{"formula": "double perovskite Ba2YSbO6", "sg": "Fm-3m", "case": "Mn on Sb's site", "xc": "HSE06 hybrid DFT", "transition level above valence band (+2/+1) [eV]": 0.07, "transition level below conduction band (+2/+1) [eV]": 5.65, "transition level above valence band (+1/0) [eV]": 0.34, "transition level below conduction band (+1/0) [eV]": 5.39, "transition level above valence band (0/-1) [eV]": 0.65, "transition level below conduction band (0/-1) [eV]": 5.07}
{"formula": "4H-SiC", "sg": "P63mc", "case": "Be_C center, site 2a at 0 0 0.19", "xc": "DD-RSH-CAM", "remark": "further charges may be stable", "transition level above valence band (+4/+3) [eV]": 0.90, "transition level below conduction band (+4/+3) [eV]": 2.46, "transition level above valence band (+3/+2) [eV]": 1.05, "transition level below conduction band (+3/+2) [eV]": 2.30, "transition level above valence band (+2/0) [eV]": 1.22, "transition level below conduction band (+2/0) [eV]": 2.14}
{"formula": "non-crystalline aluminum-silicon-oxygen (25 at.% Al, 12.5 at.% Si and 62.5 at.% O)", "case": "Li_i center, mean over sites", "xc": "HSE06 hybrid DFT", "remark": "this method failed its lab check; a learned potential made the glass; HSE06 spreads holes too much in silica; the carrier often lies away from the defect", "transition level above valence band (+1/0) [eV]": 5.43, "transition level below conduction band (+1/0) [eV]": 0.31}
{"formula": "chalcopyrite MgSiAs2", "case": "V_Mg center", "xc": "r2SCAN with HSE06 band edges", "transition level above valence band (-1/-2) [eV]": 0.81, "transition level below conduction band (-1/-2) [eV]": 1.00}
{"formula": "cubic InP", "sg": "F-43m", "case": "V_P center", "xc": "r2SCAN+rVV10 with HSE06 band edges", "remark": "further charges may be stable", "transition level above valence band (+1/-1) [eV]": 0.95, "transition level below conduction band (+1/-1) [eV]": 0.47}
{"formula": "perovskite CsCaF3", "case": "F_i center", "xc": "r2SCAN with HSE06 band edges", "transition level above valence band (+1/0) [eV]": 0.61, "transition level below conduction band (+1/0) [eV]": 8.63, "transition level above valence band (0/-1) [eV]": 2.71, "transition level below conduction band (0/-1) [eV]": 6.53}
{"formula": "CaAgSbTe3", "sg": "P21/m", "case": "La_Ca center", "xc": "HSE06 hybrid DFT", "remark": "further charges may be stable", "transition level above valence band (+1/-1) [eV]": 1.18, "transition level below conduction band (+1/-1) [eV]": 0.04}
{"formula": "SrLaInO4", "sg": "Pca21", "case": "In vacancy", "xc": "r2SCAN with HSE06 band edges", "remark": "further charges may be stable", "transition level above valence band (+1/-2) [eV]": 1.12, "transition level below conduction band (+1/-2) [eV]": 3.18, "transition level above valence band (-2/-3) [eV]": 1.51, "transition level below conduction band (-2/-3) [eV]": 2.80}